YInO3 (space group P63cm), Mg on In's site / HSE06 hybrid DFT / (+2/+1) level relative to the valence band maximum 0.21 eV / (+2/+1) level's depth below the conduction band minimum 3.38 eV / (+1/-1) level relative to the valence band maximum 0.98 eV / (+1/-1) level's depth below the conduction band minimum 2.61 eV
monoclinic hafnium oxide, (H$_\text{i}$–S$_\text{O}$) defect complex / PBE0 (remark: S_O–H_i(+7) is lower with its parts further apart; S_O–H_i(+7) may not be converged; S_O–H_i(+5) may not be converged; a level of S_O–H_i may be missing) / (+7/+5) level relative to the valence band maximum 1.19 eV